Simulation summary

Calculations on rhombohedral HfTaN2 (R-3m) with DFT-r2SCAN yield a density of 14.53 g/cm^3, an energy relative to competing phases of 197 meV atom⁻¹, an E_coh of 7.42 eV per atom and a DOS at EF of 0.32 per eV per atom.
With r²SCAN+rVV10, we obtain for orthorhombic KBi(IO3)4 (P21212) a density of 5.75 g/cm^3, an energy relative to competing phases of -6 meV atom⁻¹ and an E_coh of 3.14 eV per atom.
Calculations on rhombohedral Na2Mn(CO3)2 (R-3) with r²SCAN+U yield a density of 3.05 g/cm^3 and an energy relative to competing phases of -3 meV atom⁻¹.
Calculations on tetragonal FrBaP (P4/nmm) with r²SCAN+rVV10 yield a density of 5.11 g/cm^3 and an energy relative to competing phases of 36 meV atom⁻¹.
With DFT-r2SCAN, we obtain for tetragonal NiIn2Sn (P4/nmm) (no spin) a density of 7.77 g/cm^3, an E_coh of 3.30 eV per atom and a DOS at EF of 0.43 per eV per atom.
Calculations on BaBi2Po7 (R-3m) with r²SCAN+rVV10 yield a density of 8.68 g/cm^3 and an E_coh of 2.83 eV per atom.
With r²SCAN+rVV10, we obtain for monoclinic KCo2O4 (P21/m) a density of 4.38 g/cm^3, an energy relative to competing phases of -26 meV atom⁻¹ and an E_coh of 4.70 eV per atom.
With DFT-r2SCAN, we obtain for La2AlMoO6 (P21/c) a density of 6.80 g/cm^3, an energy relative to competing phases of 71 meV atom⁻¹ and an E_coh of 6.59 eV per atom.
Calculations on monoclinic CaRhSi2 (P21/m) with DFT-PBEsol yield a density of 4.66 g/cm^3 and a DOS at EF of 0.31 per eV per atom.
With r²SCAN+U, we obtain for monoclinic Cr3V2O10 (C2/m) a density of 4.77 g/cm^3 and a DOS at EF of 0.082 per eV per atom.
With r²SCAN+rVV10, we obtain for tetragonal Rb2BaI4 (I-42d) a density of 4.48 g/cm^3, an energy relative to competing phases of 0 meV atom⁻¹ and an E_coh of 3.27 eV per atom.
Calculations on trigonal PdZr2Se2S4 (P-3m1) with r²SCAN+rVV10 yield a density of 4.71 g/cm^3, an energy relative to competing phases of 13 meV atom⁻¹ and an E_coh of 5.08 eV per atom.
With DFT-r2SCAN, we obtain for monoclinic CsBiOF2 (C2/m) a density of 6.30 g/cm^3 and an E_coh of 3.80 eV per atom.
With DFT-r2SCAN, we obtain for hexagonal SrHg3 (P63/mmc) a density of 10.50 g/cm^3, an E_coh of 1.26 eV per atom and a DOS at EF of 0.47 per eV per atom.
With DFT-r2SCAN, we obtain for orthorhombic Y3Co3Sb4 (Fdd2) a density of 7.01 g/cm^3, an energy relative to competing phases of 221 meV atom⁻¹, an E_coh of 4.31 eV per atom and a DOS at EF of 0.13 per eV per atom.
With DFT-PBEsol, we obtain for FeCo (Pm-3m) a density of 8.707 g/cm^3, an average nearest-neighbor distance of 2.423 angstrom, a mean nearest-neighbour (NN) distance of iron for a coordination number of 8 of 2.423 angstrom and a mean nearest-neighbour (NN) distance of cobalt for a coordination number of 8 of 2.423 angstrom. In the lab, it shows a density of 8.2 g/cm³ (wairauite).
Calculations on hexagonal Lu3Ru9Ga2B4 (P6/mmm) with DFT-r2SCAN yield a density of 10.53 g/cm^3, an E_coh of 6.02 eV per atom and a DOS at EF of 0.82 per eV per atom.
Calculations on GeOF2 (C2/c) with r²SCAN+D4 yield a density of 4.98 g/cm^3 and an energy relative to competing phases of 69 meV atom⁻¹.
With r²SCAN+U+rVV10, we obtain for grattarolaite (Fe3O3(PO4)) (R3m) a density of 4.07 g/cm^3 and an energy relative to competing phases of 17 meV atom⁻¹. Measurements on Fe3O3(PO4) (R3m) find a density of 4.06 g/cm³ (single crystal, 298 K, X-ray diffraction).
Calculations on orthorhombic K2AgVS4 (Fddd) with r²SCAN+rVV10 yield a density of 2.99 g/cm^3, an energy relative to competing phases of -12 meV atom⁻¹ and an E_coh of 3.89 eV per atom.
With DFT-PBE, we obtain for Sm3Bi2Te3 (P63/mcm) a density of 8.24 g/cm^3, an energy relative to competing phases of 136 meV atom⁻¹ and a DOS at EF of 0.94 per eV per atom.
With r²SCAN+rVV10, we obtain for hexagonal Sr3Cu2Si4 (P-62m) a density of 4.15 g/cm^3, an E_coh of 4.21 eV per atom and a DOS at EF of 0.34 per eV per atom.
Calculations on orthorhombic Rb2MoSe4 (Pnma) with r²SCAN+rVV10 yield a density of 4.23 g/cm^3, an energy relative to competing phases of -20 meV atom⁻¹ and an E_coh of 3.62 eV per atom.
Calculations on rhombohedral Y2PI2 (R-3m) with r²SCAN+rVV10 yield a density of 5.04 g/cm^3, an energy relative to competing phases of -98 meV atom⁻¹, an E_coh of 4.80 eV per atom and a DOS at EF of 0.28 per eV per atom.
Calculations on tetragonal Cs2PdI6 (I4/mmm) with r²SCAN+rVV10 yield a density of 5.16 g/cm^3, an energy relative to competing phases of 17 meV atom⁻¹ and an E_coh of 2.54 eV per atom.
Calculations on hexagonal CaHg2 (P6/mmm) with DFT-r2SCAN yield a density of 9.73 g/cm^3, an energy relative to competing phases of -40 meV atom⁻¹ and a DOS at EF of 0.41 per eV per atom.
With DFT-r2SCAN, we obtain for Hg2Ta2O7 (Imma) a density of 10.08 g/cm^3, an energy relative to competing phases of 37 meV atom⁻¹ and an E_coh of 5.45 eV per atom.
Calculations on rhombohedral NdMg3 (R-3m) with DFT-PBE yield a density of 3.40 g/cm^3, an energy relative to competing phases of 39 meV atom⁻¹ and a DOS at EF of 0.92 per eV per atom.
Calculations on cubic FeCoRhGa (F-43m) with DFT-r2SCAN yield a density of 9.47 g/cm^3, an energy relative to competing phases of 68 meV atom⁻¹, an E_coh of 4.82 eV per atom and a DOS at EF of 0.19 per eV per atom.
With DFT-r2SCAN, we obtain for PdTl (P63/mmc) a density of 11.92 g/cm^3, an E_coh of 3.30 eV per atom and a DOS at EF of 0.33 per eV per atom.
Calculations on hexagonal V2CrB6 (P6/mmm) (no spin) with DFT-r2SCAN yield a density of 5.29 g/cm^3, an E_coh of 6.15 eV per atom and a DOS at EF of 0.40 per eV per atom.
Calculations on hexagonal LiB3N3Br (P-6) with rev-vdW-DF2 yield a density of 2.32 g/cm^3 and an energy relative to competing phases of 45 meV atom⁻¹.